First-principles data

SnSi3 (R3m), (11-20) facet, 4.0 Å thick hydrogen-passivated film; GGA-PBEsol; calculated minimum direct band gap: 1.970 eV
VUKO6 (Cmme); r²SCAN; net magnetization: 0.00 μB/atom